Hg6SnP4Cl6 (P213); r²SCAN; shear modulus 18.5 GPa; elastic modulus 49.0 GPa; lateral contraction ratio ν 0.32; crystal density 6.42 g cm⁻³; bulk modulus −V(∂P/∂V) 46.1 GPa; Ranganathan–Ostoja-Starzewski anisotropy index 0.50
TiCoNiIn (F4̄3m, No. 216); r²SCAN; shear modulus 81.7 GPa; elastic modulus 209 GPa; lateral contraction ratio ν 0.28; crystal density 8.24 g cm⁻³; bulk modulus −V(∂P/∂V) 157 GPa; Ranganathan–Ostoja-Starzewski anisotropy index 0.62
YAu6In (C2/m); r²SCAN; shear modulus 18.3 GPa; elastic modulus 52.1 GPa; lateral contraction ratio ν 0.43; crystal density 15.1 g cm⁻³; bulk modulus −V(∂P/∂V) 115 GPa; Ranganathan–Ostoja-Starzewski anisotropy index 1.6
CaLaY₂Ru (P4/mmm, No. 123); r²SCAN; shear modulus 20.0 GPa; elastic modulus 52.1 GPa; lateral contraction ratio ν 0.30; crystal density 4.52 g cm⁻³; bulk modulus −V(∂P/∂V) 42.8 GPa; Ranganathan–Ostoja-Starzewski anisotropy index 0.12
AgPtO₂ (P2/m, No. 10); r²SCAN; shear modulus 36.7 GPa; elastic modulus 101 GPa; lateral contraction ratio ν 0.38; crystal density 10.2 g cm⁻³; bulk modulus −V(∂P/∂V) 139 GPa; Ranganathan–Ostoja-Starzewski anisotropy index 2.6
chalcopyrite silver aluminum ditelluride; r2SCAN+rVV10; shear modulus 17.0 GPa; elastic modulus 45.8 GPa; lateral contraction ratio ν 0.35; crystal density 5.35 g cm⁻³; bulk modulus −V(∂P/∂V) 49.9 GPa; Ranganathan–Ostoja-Starzewski anisotropy index 0.81
ditantalum carbide (P3̄1m, No. 162); r²SCAN; shear modulus 149 GPa; elastic modulus 381 GPa; lateral contraction ratio ν 0.28; crystal density 15 g cm⁻³; bulk modulus −V(∂P/∂V) 283 GPa; Ranganathan–Ostoja-Starzewski anisotropy index 0.12; vs experiment: Ta2C (P-3m1): density 15 g/cm³
TbMgNi (Cmcm); r²SCAN; shear modulus 28.2 GPa; elastic modulus 73.0 GPa; lateral contraction ratio ν 0.30; crystal density 6.33 g cm⁻³; bulk modulus −V(∂P/∂V) 59.1 GPa; Ranganathan–Ostoja-Starzewski anisotropy index 1.4
NaBiW2O8 (I-4); r²SCAN; shear modulus 32 GPa; elastic modulus 84 GPa
Nb₂W₂Mo₃ (C2/m, No. 12); r²SCAN; shear modulus 112 GPa; elastic modulus 293 GPa; lateral contraction ratio ν 0.31; crystal density 12.3 g cm⁻³; bulk modulus −V(∂P/∂V) 256 GPa; Ranganathan–Ostoja-Starzewski anisotropy index 0.25
CuCrO4 (Cmcm); r2SCAN+U; shear modulus 40 GPa; elastic modulus 104 GPa
Sr2AuP (P21/m); r2SCAN+rVV10; shear modulus 26.0 GPa; elastic modulus 66.0 GPa; lateral contraction ratio ν 0.27; crystal density 6.10 g cm⁻³; bulk modulus −V(∂P/∂V) 48.2 GPa; Ranganathan–Ostoja-Starzewski anisotropy index 0.77
CaZnAs (C2/m); r²SCAN; shear modulus 28.9 GPa; elastic modulus 73.9 GPa; lateral contraction ratio ν 0.28; crystal density 4.41 g cm⁻³; bulk modulus −V(∂P/∂V) 55.3 GPa; Ranganathan–Ostoja-Starzewski anisotropy index 1.1
Ti6ZnAl2 (C2/m); r²SCAN; shear modulus 55.9 GPa; elastic modulus 145 GPa; lateral contraction ratio ν 0.30; crystal density 4.55 g cm⁻³; bulk modulus −V(∂P/∂V) 119 GPa; Ranganathan–Ostoja-Starzewski anisotropy index 4.8
TiCr₂Mn (F4̄3m, No. 216); r²SCAN; shear modulus 67.1 GPa; elastic modulus 164 GPa; lateral contraction ratio ν 0.22; crystal density 6.46 g cm⁻³; bulk modulus −V(∂P/∂V) 97.0 GPa; Ranganathan–Ostoja-Starzewski anisotropy index 0.38
double perovskite LiBa₂ReO₆ (Fm3̄m, No. 225); r²SCAN; shear modulus 48.9 GPa; elastic modulus 125 GPa; lateral contraction ratio ν 0.28; crystal density 6.99 g cm⁻³; bulk modulus −V(∂P/∂V) 94.4 GPa; Ranganathan–Ostoja-Starzewski anisotropy index 0.98
La₂Pd₃AgGa₄ (P4̄m2, No. 115); r²SCAN; shear modulus 18.8 GPa; elastic modulus 53.0 GPa; lateral contraction ratio ν 0.41; crystal density 8.18 g cm⁻³; bulk modulus −V(∂P/∂V) 102 GPa; Ranganathan–Ostoja-Starzewski anisotropy index 4.4
TiCoNiZn (F4̄3m, No. 216); r²SCAN; shear modulus 85.1 GPa; elastic modulus 219 GPa; lateral contraction ratio ν 0.29; crystal density 7.79 g cm⁻³; bulk modulus −V(∂P/∂V) 171 GPa; Ranganathan–Ostoja-Starzewski anisotropy index 0.88
Y₄SiS₃ (Pm3̄m, No. 221); r²SCAN; shear modulus 59.2 GPa; elastic modulus 146 GPa; lateral contraction ratio ν 0.23; crystal density 4.50 g cm⁻³; bulk modulus −V(∂P/∂V) 89.4 GPa; Ranganathan–Ostoja-Starzewski anisotropy index 0.77
Ba4Ca3 (I4/mmm); r²SCAN; shear modulus 7.5 GPa; elastic modulus 18.5 GPa; lateral contraction ratio ν 0.23; crystal density 2.80 g cm⁻³; bulk modulus −V(∂P/∂V) 11.6 GPa; Ranganathan–Ostoja-Starzewski anisotropy index 1.2
rocksalt strontium monotelluride (Fm3̄m, No. 225); r²SCAN; shear modulus 22 GPa; elastic modulus 56 GPa
NiIrO4 (Cmmm); r2SCAN+U; shear modulus 87 GPa; elastic modulus 226 GPa
Ba₂TaNb₄O₉ (P4/mmm, No. 123); r²SCAN; shear modulus 117 GPa; elastic modulus 293 GPa
sodium cuprate(III) (Pnnm, No. 58); r²SCAN; shear modulus 39 GPa; elastic modulus 99 GPa